PBEsol gives Ta3Ni in Pm-3n a theoretical electronic band gap of 0.0 eV.
HSE03 predicts that In5Al3N4Sb4 in R3m has a theoretical electronic band gap of 0.0 eV.
HSE06 gives Al2YScN4 in Cmmm (at 6 GPa) a theoretical electronic band gap of 1.8 eV.
HSE06 gives Al15Mg8CuO32 in R-3m a theoretical electronic band gap of 3.2 eV.
DSH gives Bi2Ca2SrBaO in I4mm a theoretical electronic band gap of 1.2 eV.
HSE06 predicts that CdGaAsS in R3m (+1% biaxial strain in the (0001) plane) has a theoretical electronic band gap of 1.4 eV.
evGW0@r²SCAN gives MnCaBrCl5 in P1 a theoretical electronic band gap of 3.6 eV.
HSE06 with spin-orbit coupling predicts that Ba2B6O13H4 in P21 (on the r2SCAN structure) has a theoretical electronic band gap of 7.2 eV.
HSE06+D3 gives PtHf2Se3Te3 in Cm a theoretical electronic band gap of 0.7 eV.
r2SCAN predicts that ZnAuPtTi in F-43m has a theoretical electronic band gap of 0.0 eV.
HSE06 predicts that CrNaCs2H6 in P-3m1 has a theoretical electronic band gap of 4.8 eV.
PBEsol+DMFT gives Ni3SeO5 in R3 (remark: doubtful: the cells may be in different spin or electronic states, so their differences needn't come from the stated change) a theoretical electronic band gap of 2.5 eV.